{"compound": "CsSrNp2O7", "space_group": "C2/m", "method": "r²SCAN+U", "conventional cell volume [Å³]": 795.1, "number of atoms in the cell": 44, "volume per atom [Å³]": 18.07}
{"compound": "In2B5N6P", "space_group": "R3m", "method": "PET-MAD-S 1.6 (machine-learned potential)", "unit cell volume (hexagonal axes) [Å³]": 387.6, "number of formula units Z": 3}
{"compound": "YInO3", "space_group": "R32", "method": "r²SCAN", "unit cell volume (hexagonal axes) [Å³]": 411.3, "number of formula units Z": 6, "volume per atom [Å³]": 13.71}
{"compound": "CSi2", "space_group": "P2/m", "method": "LDA", "unit cell volume [Å³]": 150.0, "number of atoms in the cell": 12}
{"compound": "Mg3GaSn4", "space_group": "Pmmm", "method": "r²SCAN", "conventional cell volume [Å³]": 185.7, "number of atoms in the cell": 8, "volume per atom [Å³]": 23.21}
{"compound": "ordered Ga0.5Al0.5Sb", "space_group": "R3m", "method": "PET-OMat-S (machine-learned potential)", "cell volume (hexagonal axes, 12 atoms) [Å³]": 361.6, "volume per atom [Å³]": 30.14}
{"compound": "CsY2TlS4", "space_group": "P-6m2", "method": "PBEsol", "unit cell volume (Z = 1) [Å³]": 211.7}
{"compound": "NaSrRhF6", "space_group": "P312", "method": "r²SCAN", "unit cell volume (9 atoms) [Å³]": 135.6}
{"compound": "Cs2Cd2OSe2", "space_group": "C2/m", "method": "PBEsol", "volume of the unit cell [Å³]": 399.2, "number of formula units Z": 2}
{"compound": "CaSn2S3", "space_group": "I4/mmm", "method": "optB88-vdW", "unit-cell volume (Z = 2) [Å³]": 292.7}
{"compound": "ordered In0.75Al0.25N", "space_group": "P3m1", "method": "PBEsol", "unit cell volume [Å³]": 113.1, "number of atoms in the cell": 8, "volume per atom [Å³]": 14.14}
{"compound": "cubic CsCdCl3", "space_group": "Pm-3m", "method": "r²SCAN", "volume of the unit cell (5 atoms) [Å³]": 145.5, "volume per atom [Å³]": 29.10}
{"compound": "MgCrO4", "space_group": "P-1", "method": "r²SCAN", "unit cell volume (Z = 2) [Å³]": 144.2}
{"compound": "CuAu-type NaBi", "method": "optB88-vdW", "volume of the unit cell [Å³]": 58.14, "number of formula units Z": 1, "volume per atom [Å³]": 29.07}
{"compound": "CdZn4S2Te3", "space_group": "R3m", "method": "r²SCAN+D3(BJ)", "unit cell volume (hexagonal axes, 30 atoms) [Å³]": 768.4, "volume per atom [Å³]": 25.61}
{"compound": "MgBeSnPbP2As2", "space_group": "P1", "method": "r²SCAN", "cell volume V [Å³]": 193.1, "number of atoms in the cell": 8, "volume per atom [Å³]": 24.14}
{"compound": "Li3Fe2PdF12", "space_group": "Cmm2", "method": "r²SCAN+U", "unit-cell volume (Z = 4) [Å³]": 799.9, "volume per atom [Å³]": 11.11}
{"compound": "Y5Ge", "space_group": "C2/m", "method": "r²SCAN", "unit cell volume [Å³]": 380.4, "number of formula units Z": 2}
{"compound": "CdFeO3", "space_group": "P-1", "method": "r²SCAN+U", "cell volume V [Å³]": 116.2, "number of formula units Z": 2}
{"compound": "AgInSeTe", "space_group": "R3m", "method": "r²SCAN", "conventional cell volume (hexagonal axes) [Å³]": 375.7, "number of atoms in the cell": 12, "volume per atom [Å³]": 31.31}
{"compound": "Na3CuSe2", "space_group": "R-3c", "method": "r²SCAN+rVV10", "volume of the conventional unit cell (hexagonal axes) [Å³]": 879.5, "number of formula units Z": 6, "volume per atom [Å³]": 24.43}
{"compound": "Mn2RhIn", "space_group": "F-43m", "method": "PBEsol", "remark": "not the ground state", "conventional cell volume [Å³]": 240.6, "number of atoms in the cell": 16}
{"compound": "RbTlSc2Te4", "space_group": "P-6m2", "method": "GAM", "unit cell volume [Å³]": 284.7, "number of formula units Z": 1}
{"compound": "L12 Ag3In", "method": "rVV10", "volume of the conventional unit cell (Z = 1) [Å³]": 77.59, "volume per atom [Å³]": 19.40}